DFT-r2SCAN run on interstitial hydrogen impurity at the interface between Au(001) and GaAs(001), 0.78×10¹⁴ cm⁻² (remark: an idealized interface; this method failed its lab check on Si and Ge) finished: segregation energy (from the interior of GaAs) = -1.30 eV, segregation energy (from the interior of Au) = -0.50 eV, shift of the electron barrier (doped less clean) = -0.04 eV
r2SCAN+U run on Fe₂TiO₅ (iron(III) titanate) (Cmcm), calculated at 300 K finished: frequency below which heat is carried in 100 nm grains (50%) = 100 cm-1, frequency below which heat is carried in 100 nm grains (90%) = 292 cm-1